First-principles data

Al (aluminium) / r2SCAN meta-GGA / conventional cell volume 63.71 Å³ / number of atoms in the cell 4
rhombohedral Pt4Pb7Sb [R3, #146] / DFT (PBE) / conventional cell volume (hexagonal axes) 944.2 Å³ / number of atoms in the cell 36
tetragonal TiNi9As2 [P4/mmm, #123] / r2SCAN meta-GGA / conventional cell volume 135.2 Å³ / number of formula units Z 1 / volume per atom 11.27 Å³
zinc-blende HgSe [F-43m] / DFT (PBEsol) / conventional cell volume 232.1 Å³ / number of atoms in the cell 8
cubic YPd2Al [Fm-3m, #225] / DFT (PBEsol) / conventional cell volume 279.7 Å³ / number of formula units Z 4 / volume per atom 17.48 Å³
monoclinic ordered Cd0.6Zn0.4S [Cm, #8] / DFT (PBEsol) / conventional cell volume 447.2 Å³ / number of atoms in the cell 20
calcite-type VBO3 [R-3c] / HSEsol / conventional cell volume (hexagonal axes, 30 atoms) 261.6 Å³ / volume per atom 8.720 Å³
tetragonal LaYN2 [P4/mmm, #123] / r2SCAN meta-GGA / conventional cell volume (4 atoms) 66.98 Å³ / volume per atom 16.74 Å³